Calculated properties

SOGGA gives CsI6LuRb2 (R3, rhombohedral) a conventional cell volume (hexagonal axes, Z = 3) of 1526 Å³.
MACE-MPA-0 (machine-learned potential) predicts that Hg3MgO4 (Pm, monoclinic) has a conventional cell volume of 134.1 Å³ and a number of atoms in the cell of 8.
hybrid DFT (HSE06) predicts that HgPb3S5Sn (R3m, rhombohedral) has a conventional cell volume (hexagonal axes, Z = 3) of 745.9 Å³.
DFT (r2SCAN) gives Au2CuTa (P4/mmm, tetragonal) a conventional cell volume (Z = 1) of 63.61 Å³.
DFT-PBE gives Cs2Na3InTe4 (C222) a conventional cell volume of 810.8 Å³ and a number of atoms in the cell of 20.
hybrid DFT (HSE06) predicts that Al2SnTe (I-42d) has a conventional cell volume of 484.2 Å³, a number of atoms in the cell of 16 and a volume per atom of 30.26 Å³.
DFT (r2SCAN) predicts that CaPdSr (F-43m, cubic) has a conventional cell volume of 381.5 Å³ and a number of formula units Z of 4.
DFT-PBEsol gives AlGa3P4 (R3m, rhombohedral) a conventional cell volume (hexagonal axes) of 484.7 Å³ and a number of formula units Z of 3.
DFT (r2SCAN) predicts that NbAl7 (P2/m) has a conventional cell volume of 129.4 Å³, a number of formula units Z of 1 and a volume per atom of 16.17 Å³.
DFT (r2SCAN) gives Ag3Ca3Sn (C2/m, monoclinic) a conventional cell volume (28 atoms) of 742.6 Å³.
r²SCAN+rVV10 gives InK2Sb (Pbcm, orthorhombic) a conventional cell volume (Z = 4) of 556.8 Å³.
DFT-PBEsol gives Co2FeSi (P4/mmm, tetragonal) a conventional cell volume of 42.80 Å³ and a number of atoms in the cell of 4.